{"compound": "AlPt2TiCa", "space_group": "I-4m2, #119", "method": "r²SCAN", "E_above_hull [meV/atom]": 29, "atomisation energy per atom [eV per atom]": 5.36, "DOS at EF [per eV per atom]": 0.81, "unrenormalized Sommerfeld coefficient γ0 [mJ/(mol K²)]": 9.60, "crystal density [g/cm³]": 8.71, "spin-orbit-corrected formation energy per atom [eV per atom]": -1.010}
{"compound": "PaCdI2F6", "space_group": "Cmmm, #65", "method": "r2SCAN+rVV10", "E_above_hull [meV/atom]": 82, "atomisation energy per atom [eV per atom]": 4.47, "DOS at EF [per eV per atom]": 0.05, "unrenormalized Sommerfeld coefficient γ0 [mJ/(mol K²)]": 1.3, "crystal density [g/cm³]": 5.16, "spin-orbit-corrected formation energy per atom [eV per atom]": -2.841}
{"compound": "EuHfRh2", "space_group": "P4/mmm", "method": "r²SCAN", "E_above_hull [meV/atom]": 0.0, "atomisation energy per atom [eV per atom]": 5.60, "DOS at EF [per eV per atom]": 0.56, "unrenormalized Sommerfeld coefficient γ0 [mJ/(mol K²)]": 5.28, "crystal density [g/cm³]": 11.54, "spin-orbit-corrected formation energy per atom [eV per atom]": -0.756}
{"compound": "Mg3ZrPd4", "space_group": "P4/mmm", "method": "r²SCAN", "E_above_hull [meV/atom]": 15, "atomisation energy per atom [eV per atom]": 4.10, "DOS at EF [per eV per atom]": 0.54, "unrenormalized Sommerfeld coefficient γ0 [mJ/(mol K²)]": 10.24, "crystal density [g/cm³]": 7.47}
{"compound": "Sc4MgZn3", "space_group": "P4/mmm", "method": "r²SCAN", "E_above_hull [meV/atom]": 4, "atomisation energy per atom [eV per atom]": 3.09, "DOS at EF [per eV per atom]": 0.80, "unrenormalized Sommerfeld coefficient γ0 [mJ/(mol K²)]": 15.12, "crystal density [g/cm³]": 4.21}
{"compound": "GeSe", "space_group": "R-3m, #166", "method": "r2SCAN+rVV10", "E_above_hull [meV/atom]": 0.0, "atomisation energy per atom [eV per atom]": 3.62, "DOS at EF [per eV per atom]": 0.03, "unrenormalized Sommerfeld coefficient γ0 [mJ/(mol K²)]": 0.12, "crystal density [g/cm³]": 5.28, "observed": "GeSe (Pnma): cohesive energy = 642 kJ/mol, or 3.33 eV per atom (heats of formation); GeSe (orthorhombic, Pnma): density = 5.6 g/cm³ (298 K)"}
{"compound": "Ba3ZnGa2", "space_group": "Cmmm", "method": "r²SCAN", "E_above_hull [meV/atom]": 103, "atomisation energy per atom [eV per atom]": 2.50, "DOS at EF [per eV per atom]": 0.76, "unrenormalized Sommerfeld coefficient γ0 [mJ/(mol K²)]": 10.68, "crystal density [g/cm³]": 5.04}
{"compound": "GaCoMg2", "space_group": "P63/mmc, #194", "method": "r²SCAN", "E_above_hull [meV/atom]": 119, "atomisation energy per atom [eV per atom]": 2.78, "DOS at EF [per eV per atom]": 0.53, "unrenormalized Sommerfeld coefficient γ0 [mJ/(mol K²)]": 4.96, "crystal density [g/cm³]": 4.41}
{"compound": "YGeSe", "space_group": "I4/mmm, #139", "method": "r²SCAN", "E_above_hull [meV/atom]": 120, "atomisation energy per atom [eV per atom]": 4.86, "DOS at EF [per eV per atom]": 0.33, "unrenormalized Sommerfeld coefficient γ0 [mJ/(mol K²)]": 2.34, "crystal density [g/cm³]": 5.88}
{"compound": "GaPd5Sc6", "space_group": "Cmmm, #65", "method": "r²SCAN", "E_above_hull [meV/atom]": 6, "atomisation energy per atom [eV per atom]": 4.82, "DOS at EF [per eV per atom]": 0.63, "unrenormalized Sommerfeld coefficient γ0 [mJ/(mol K²)]": 17.8, "crystal density [g/cm³]": 6.68}
{"compound": "PdNiZr4", "space_group": "Cmmm, #65", "method": "r²SCAN", "E_above_hull [meV/atom]": 52, "atomisation energy per atom [eV per atom]": 5.60, "DOS at EF [per eV per atom]": 0.69, "unrenormalized Sommerfeld coefficient γ0 [mJ/(mol K²)]": 9.78, "crystal density [g/cm³]": 7.59}
{"compound": "Cu8Rb3S6", "space_group": "C2/m, #12", "method": "r²SCAN", "E_above_hull [meV/atom]": 27, "atomisation energy per atom [eV per atom]": 3.62, "DOS at EF [per eV per atom]": 0.34, "unrenormalized Sommerfeld coefficient γ0 [mJ/(mol K²)]": 13.6, "crystal density [g/cm³]": 4.87}
{"compound": "Sr2Cu6GaAl", "space_group": "R-3m", "method": "r²SCAN", "E_above_hull [meV/atom]": 92, "atomisation energy per atom [eV per atom]": 3.46, "DOS at EF [per eV per atom]": 0.44, "unrenormalized Sommerfeld coefficient γ0 [mJ/(mol K²)]": 10.4, "crystal density [g/cm³]": 5.68}
{"compound": "MnSr3N4", "space_group": "P1, #1", "method": "r²SCAN", "E_above_hull [meV/atom]": 84, "atomisation energy per atom [eV per atom]": 4.26, "DOS at EF [per eV per atom]": 0.25, "unrenormalized Sommerfeld coefficient γ0 [mJ/(mol K²)]": 4.64, "crystal density [g/cm³]": 4.70}
{"compound": "Cr2VSi", "space_group": "P42/mmc, #131", "method": "r²SCAN", "E_above_hull [meV/atom]": 35, "atomisation energy per atom [eV per atom]": 4.39, "DOS at EF [per eV per atom]": 0.61, "unrenormalized Sommerfeld coefficient γ0 [mJ/(mol K²)]": 5.76, "crystal density [g/cm³]": 6.48}
{"compound": "Na4MgIn3", "space_group": "P-4m2", "method": "r²SCAN", "E_above_hull [meV/atom]": 5, "atomisation energy per atom [eV per atom]": 1.85, "DOS at EF [per eV per atom]": 0.26, "unrenormalized Sommerfeld coefficient γ0 [mJ/(mol K²)]": 4.96, "crystal density [g/cm³]": 3.84}
{"compound": "Ni2Ge", "space_group": "P-62m", "method": "r²SCAN", "E_above_hull [meV/atom]": 6, "atomisation energy per atom [eV per atom]": 4.65, "DOS at EF [per eV per atom]": 0.32, "unrenormalized Sommerfeld coefficient γ0 [mJ/(mol K²)]": 2.25, "crystal density [g/cm³]": 9.00}
{"compound": "InCu4Zr", "space_group": "F-43m, #216", "method": "r²SCAN", "E_above_hull [meV/atom]": 27, "atomisation energy per atom [eV per atom]": 4.10, "DOS at EF [per eV per atom]": 0.53, "unrenormalized Sommerfeld coefficient γ0 [mJ/(mol K²)]": 7.50, "crystal density [g/cm³]": 8.76}
{"compound": "SnGaAg6", "space_group": "P4/mmm, #123", "method": "r²SCAN", "E_above_hull [meV/atom]": 47, "atomisation energy per atom [eV per atom]": 2.88, "DOS at EF [per eV per atom]": 0.31, "unrenormalized Sommerfeld coefficient γ0 [mJ/(mol K²)]": 5.76, "crystal density [g/cm³]": 9.69, "spin-orbit-corrected formation energy per atom [eV per atom]": 0.039}
{"compound": "Ti2TeS3", "space_group": "Pm", "method": "r2SCAN+rVV10", "E_above_hull [meV/atom]": 44, "atomisation energy per atom [eV per atom]": 4.94, "DOS at EF [per eV per atom]": 0.24, "unrenormalized Sommerfeld coefficient γ0 [mJ/(mol K²)]": 3.36, "crystal density [g/cm³]": 4.07, "spin-orbit-corrected formation energy per atom [eV per atom]": -1.347}
{"compound": "Ir2LaB2N", "space_group": "I4/mmm, #139", "method": "r²SCAN", "E_above_hull [meV/atom]": 0.0, "atomisation energy per atom [eV per atom]": 6.95, "DOS at EF [per eV per atom]": 0.16, "unrenormalized Sommerfeld coefficient γ0 [mJ/(mol K²)]": 2.34, "crystal density [g/cm³]": 12.09, "spin-orbit-corrected formation energy per atom [eV per atom]": -1.042}
{"compound": "Al2Zn6Mg", "space_group": "Immm, #71", "method": "r²SCAN", "E_above_hull [meV/atom]": 73, "atomisation energy per atom [eV per atom]": 1.96, "DOS at EF [per eV per atom]": 0.28, "unrenormalized Sommerfeld coefficient γ0 [mJ/(mol K²)]": 5.85, "crystal density [g/cm³]": 5.50}
{"compound": "Hg2HF6", "space_group": "C2/m, #12", "method": "r²SCAN", "E_above_hull [meV/atom]": 61, "atomisation energy per atom [eV per atom]": 2.36, "DOS at EF [per eV per atom]": 0.26, "unrenormalized Sommerfeld coefficient γ0 [mJ/(mol K²)]": 5.58, "crystal density [g/cm³]": 5.82, "spin-orbit-corrected formation energy per atom [eV per atom]": -1.410}
{"compound": "Au3Ba8N", "space_group": "C222, #21", "method": "r²SCAN", "E_above_hull [meV/atom]": 40, "atomisation energy per atom [eV per atom]": 3.14, "DOS at EF [per eV per atom]": 0.66, "unrenormalized Sommerfeld coefficient γ0 [mJ/(mol K²)]": 18.6, "crystal density [g/cm³]": 5.14, "spin-orbit-corrected formation energy per atom [eV per atom]": -0.528}
{"compound": "Ru2YCaSi4", "space_group": "Pm, #6", "method": "r²SCAN", "E_above_hull [meV/atom]": 16, "atomisation energy per atom [eV per atom]": 5.48, "DOS at EF [per eV per atom]": 0.33, "unrenormalized Sommerfeld coefficient γ0 [mJ/(mol K²)]": 6.16, "crystal density [g/cm³]": 5.16}
{"compound": "BiRh6Mg5", "space_group": "Cmmm, #65", "method": "r²SCAN", "E_above_hull [meV/atom]": 0.0, "atomisation energy per atom [eV per atom]": 4.11, "DOS at EF [per eV per atom]": 0.34, "unrenormalized Sommerfeld coefficient γ0 [mJ/(mol K²)]": 9.6, "crystal density [g/cm³]": 8.56, "spin-orbit-corrected formation energy per atom [eV per atom]": -0.469}
{"compound": "In2Sr3Si2", "space_group": "Immm, #71", "method": "r²SCAN", "E_above_hull [meV/atom]": 67, "atomisation energy per atom [eV per atom]": 3.30, "DOS at EF [per eV per atom]": 0.26, "unrenormalized Sommerfeld coefficient γ0 [mJ/(mol K²)]": 4.27, "crystal density [g/cm³]": 4.31}
{"compound": "Rh4Sr2SbAs3", "space_group": "P-4m2, #115", "method": "r²SCAN", "E_above_hull [meV/atom]": 70, "atomisation energy per atom [eV per atom]": 4.44, "DOS at EF [per eV per atom]": 0.52, "unrenormalized Sommerfeld coefficient γ0 [mJ/(mol K²)]": 12.2, "crystal density [g/cm³]": 7.92, "spin-orbit-corrected formation energy per atom [eV per atom]": -0.791}
{"compound": "PaHBr2", "space_group": "R3m, #160", "method": "r2SCAN+rVV10", "E_above_hull [meV/atom]": 0.0, "atomisation energy per atom [eV per atom]": 4.32, "DOS at EF [per eV per atom]": 0.05, "unrenormalized Sommerfeld coefficient γ0 [mJ/(mol K²)]": 0.44, "crystal density [g/cm³]": 7.00, "spin-orbit-corrected formation energy per atom [eV per atom]": -1.261}
{"compound": "ScNi4Bi", "space_group": "F-43m", "method": "r²SCAN", "E_above_hull [meV/atom]": 144, "atomisation energy per atom [eV per atom]": 4.36, "DOS at EF [per eV per atom]": 1.01, "unrenormalized Sommerfeld coefficient γ0 [mJ/(mol K²)]": 14.28, "crystal density [g/cm³]": 9.67, "spin-orbit-corrected formation energy per atom [eV per atom]": -0.177}
{"compound": "Mg2RhSi3", "space_group": "P63/mmc", "method": "r²SCAN", "E_above_hull [meV/atom]": 124, "atomisation energy per atom [eV per atom]": 4.11, "DOS at EF [per eV per atom]": 0.22, "unrenormalized Sommerfeld coefficient γ0 [mJ/(mol K²)]": 3.06, "crystal density [g/cm³]": 4.07}
{"compound": "SnAlAg2", "space_group": "P4/mmm, #123", "method": "r²SCAN", "E_above_hull [meV/atom]": 128, "atomisation energy per atom [eV per atom]": 3.06, "DOS at EF [per eV per atom]": 0.31, "unrenormalized Sommerfeld coefficient γ0 [mJ/(mol K²)]": 2.88, "crystal density [g/cm³]": 7.79, "spin-orbit-corrected formation energy per atom [eV per atom]": 0.086}